Simulation summary

With r2SCAN+U, we obtain for tetragonal NiYBaO₄ (space group P4/nmm, tetragonal) a volume of 13.6 Å³/atom.